First-principles data

La<sub>2</sub>Pd<sub>2</sub>In (space group P4/mbm), La<sub>Pd</sub> (q = 0) defect, 30-atom cell, from the pure elements by HSE06 (remark: doubtful: it includes the strain energy of another functional's geometry) -> ΔE<sub>f</sub> 3.2 eV
Fe<sub>5</sub>Ga (space group Cmmm), V<sub>Ga</sub> (q = 0) defect, Ga-rich by r2SCAN (remark: ends as Fe on Ga's site beside a vacancy of Fe) -> ΔE<sub>f</sub> 1.5 eV
Ti<sub>4</sub>RhCo (space group P4/mmm), Co<sub>Ti</sub> (q = 0) defect (next to 4 Co, 1 Rh and 9 Ti), 24-atom cell, from the pure elements by PBEsol -> ΔE<sub>f</sub> 1.0 eV
Ge<sub>5</sub>Te<sub>6</sub> (space group C2/m), V<sub>Te</sub> (q = 0) defect (site 2 of 3), 33-atom cell, Ge-rich by LDA (remark: doubtful: it includes the strain energy of another functional's geometry) -> ΔE<sub>f</sub> 0.7 eV